rev-vdW-DF2 run on fcc iridium (Fm-3m) finished: magnetic moment per atom = 0.00 μ_B/atom
r2SCAN+rVV10 run on C18H48GeSi3Sn (R3) finished: calculated VBM–CBM gap = 4.69 eV
DFT (r2SCAN) run on SrSi6N8 (Imm2) (remark: signs depend on the cell's orientation) finished: piezoelectric modulus e15 = -0.61 C/m², piezoelectric modulus e24 = 0.29 C/m², piezoelectric modulus e31 = -1.08 C/m², piezoelectric modulus e32 = 0.14 C/m², piezoelectric modulus e33 = -1.13 C/m²
DFT (r2SCAN) run on CaMg2NpO6 (R3) finished: energy offset ΔE to the next same-spin valence band = 0.76 eV, energy spacing ΔE between the α- and β-spin valence-band tops = 0.70 eV
DFT (r2SCAN) run on BaPr2Sc2O7 (P42/mnm) finished: phonon contribution to the Helmholtz free energy (T = 50 K) = 55 meV atom⁻¹, phonon contribution to the Helmholtz free energy (T = 100 K) = 54 meV atom⁻¹, phonon contribution to the Helmholtz free energy (T = 200 K) = 43 meV atom⁻¹, phonon contribution to the Helmholtz free energy (T = 298 K) = 23 meV atom⁻¹, phonon contribution to the Helmholtz free energy (T = 600 K) = -74 meV atom⁻¹, phonon contribution to the Helmholtz free energy (T = 1000 K) = -260 meV atom⁻¹
DFT (r2SCAN) run on PtNi3O6 (R3) finished: minimum optical phonon frequency ω_min at the Γ point (imaginary modes negative) = 183.1 1/cm
r2SCAN+rVV10 run on CsNa2P (Pmmn) finished: volume = 31.2 A^3/atom
DFT (r2SCAN) run on OsCu5 (Cmmm), on the lattice of OsPt5 finished: minimum optical phonon frequency ω_min at the Γ point (imaginary modes negative) = 84.00 1/cm